formula, symmetry, method, unscreened plasma frequency [eV], root mean square (RMS) electron velocity on the Fermi surface [×10⁵ m/s], ρλ [×10⁻¹⁶ Ω m²], minimum plasma frequency [eV], max. plasma freq. [eV], resistivity × MFP along the best axis [×10⁻¹⁶ Ω m²]
La3Pd2Ge3, Cmcm, r²SCAN, 2.05, 3.07, 38.7, 1.19, 2.73, 24.4
tetragonal Ba2LaRh4Sb3, P-4m2, r²SCAN, 2.55, 3.41, 28.8, 1.64, 2.90, 22.4
NbPd2Se3, P21/m, r²SCAN+rVV10, 2.18, 2.47, 28.9, 1.10, 2.98, 17.4
tetragonal MgAg2Au, P4/mmm, r²SCAN, 8.20, 12.8, 9.62, 8.03, 8.54, 8.96
orthorhombic YSc2Pt, Immm, r²SCAN, 4.24, 3.82, 11.6, 3.86, 4.87, 10.9
monoclinic FeNi5Pd6, P2/m, r²SCAN, 5.54, 3.95, 9.50, 5.41, 5.63, 8.83
tetragonal CrZnAl2, I4/mmm, r²SCAN, 3.75, 4.52, 17.6, 3.57, 3.84, 17.2
LaRh3Sn2, Imma, r²SCAN, 1.98, 4.20, 58.3, 1.46, 2.55, 44.3